Crystal	Space group	Method	Remark	Result
Li<sub>5</sub>TiP<sub>3</sub>	C2/c	r2SCANh	-	unit cell volume 595.8 Å³; number of atoms in the cell 36
C<sub>17</sub>H<sub>18</sub>BrO<sub>2</sub>P	P-1	r2SCAN+rVV10	-	unit cell volume (78 atoms) 753.5 Å³
La<sub>2</sub>Cu<sub>3</sub>ZnSn<sub>4</sub>	P-4m2	r2SCAN-L	-	unit cell volume 219.7 Å³; number of formula units Z 1
Mg<sub>5</sub>TiSn<sub>2</sub>	C222	MACE-MPA-0 (machine-learned potential)	-	unit cell volume (16 atoms) 345.7 Å³; volume per atom 21.60 Å³
Ta<sub>4</sub>SeS	P4mm	vdW-DF-cx	-	unit cell volume 104.7 Å³; number of formula units Z 1
TiIn2Bi2As	P-6m2	PBE+D3(BJ)	not the ground state	unit cell volume 197.2 Å³; number of formula units Z 1
Ta<sub>2</sub>Ti<sub>3</sub>Ir	R-3m	HISS	-	unit cell volume (hexagonal axes, Z = 3) 297.8 Å³
Ni<sub>3</sub>Fe<sub>2</sub>Co	Amm2	DFT (PBEsol)	-	unit cell volume (12 atoms) 127.6 Å³; volume per atom 10.64 Å³
Zr2Rh12P7	P-3	r2SCAN meta-GGA	-	unit cell volume 296.7 Å³; number of atoms in the cell 21
Ga<sub>4</sub>Al<sub>2</sub>BP<sub>7</sub>	R3m	DFT (PBEsol)	-	unit cell volume (hexagonal axes) 797.6 Å³; number of atoms in the cell 42; volume per atom 18.99 Å³
In<sub>5</sub>GaN<sub>6</sub>	P-4m2	SCAN	-	unit cell volume 177.7 Å³; number of atoms in the cell 12; volume per atom 14.81 Å³
HfTiBS	P63mc	HSEsol+SOC	-	unit cell volume (8 atoms) 112.9 Å³; volume per atom 14.11 Å³
orthorhombic nickel monogermanide	Pnma	MACE-MPA-0 (machine-learned potential)	-	unit cell volume (8 atoms) 109.7 Å³
WMoO<sub>6</sub>	P4/nmm	DFT-LDA	-	unit cell volume 217.7 Å³; number of atoms in the cell 16
Mg<sub>15</sub>SnTa<sub>8</sub>N<sub>24</sub>	P1	r2SCANh	-	unit cell volume 642.2 Å³; number of formula units Z 1
La<sub>3</sub>YTe<sub>6</sub>	R-3	r2SCAN+rVV10	-	unit cell volume (hexagonal axes) 2221 Å³; number of atoms in the cell 60
MnGa<sub>3</sub>	P4<sub>2</sub>/mnm	MACE-MPA-0 (machine-learned potential)	-	unit cell volume 267.2 Å³; number of formula units Z 4
NpTe	Fm-3m	PET-OMat-S (machine-learned potential)	-	unit cell volume (8 atoms) 241.7 Å³
Pb<sub>4</sub>V<sub>2</sub>O<sub>4</sub>(Se<sub>2</sub>O<sub>5</sub>)(SeO<sub>3</sub>)<sub>4</sub>	Fdd2	vdW-DF2	-	unit cell volume (Z = 8) 4361 Å³
Zr<sub>3</sub>Au<sub>3</sub>Cu<sub>2</sub>	P-62m	r2SCAN meta-GGA	-	unit cell volume (Z = 1) 143.9 Å³
RbLiCdO2	P3m1	optB86b-vdW	-	unit cell volume (5 atoms) 78.33 Å³; volume per atom 15.67 Å³
Nb<sub>4</sub>TaC<sub>2</sub>N<sub>3</sub>	P-6m2	r2SCAN+SOC	-	unit cell volume (10 atoms) 111.0 Å³
TiPd<sub>2</sub>Au<sub>2</sub>	P2<sub>1</sub>/m	r2SCAN meta-GGA	-	unit cell volume 159.2 Å³; number of atoms in the cell 10
NaLaZr<sub>2</sub>O<sub>6</sub>	R3	SevenNet-0+D3(BJ) (machine-learned potential)	-	unit cell volume (hexagonal axes, Z = 3) 412.8 Å³; volume per atom 13.76 Å³